Computed values

| Formula | Space group | Method | Result |
|---|---|---|---|
| P4Se4Br3Cl | Cm | rVV10 | unit-cell volume 603.8 Å³; number of formula units Z 2 |
| ILiMgTe | R3m, #160 | PBEsol+D3(BJ) | volume of the conventional unit cell (hexagonal axes) 376.0 Å³; number of formula units Z 3 |
| KNaSe4Tl2 | I422, #97 | r²SCAN+rVV10 | cell volume 433.3 Å³; number of atoms in the cell 16; volume per atom 27.08 Å³ |
| AgHgAlTe3 | Cm | r2SCAN | cell volume 387.9 Å³; number of atoms in the cell 12 |
| Ge3SSeTe | Cm, #8 | MACE-MPA-0 (machine-learned potential) | cell volume (12 atoms) 301.7 Å³; volume per atom 25.14 Å³ |
| HgMg4O48P16V3 | P-1, #2 | r²SCAN+U | unit cell volume 887.8 Å³; number of formula units Z 1 |
| GeSY2 | R-3m, #166 | WC | cell volume V (hexagonal axes, 12 atoms) 270.3 Å³ |
| Heusler GaRu2Ti | Fm-3m, #225 | PBE | volume of the conventional unit cell 227.4 Å³; number of formula units Z 4 |